At the DFT (r2SCAN) level, monoclinic LiN<sub>3</sub> (lithium azide) (C2/m) shows a first-neighbor distance r(N–N) of 1.17 Å and a shortest Li–N distance of 2.18 Å.
According to DFT (r2SCAN), Mg4PdAg2In (R-3m) has a shortest Mg–Pd distance of 2.71 Å, a shortest Mg–Ag distance of 2.77 Å and a shortest Mg–In distance of 2.94 Å.
According to r2SCAN+U, monoclinic Na<sub>2</sub>Mn<sub>2</sub>PdO<sub>6</sub> (C2/m) has a shortest Mn–O distance of 1.91 Å, a shortest Pd–O distance of 2.01 Å and a shortest Na–O distance of 2.34 Å.
At the DFT (r2SCAN) level, cubic Mn<sub>2</sub>FeSi (F-43m) shows a shortest Fe–Si distance of 2.45 Å, a shortest Mn–Fe distance of 2.45 Å and a first-neighbor distance r(Mn–Mn) of 2.45 Å.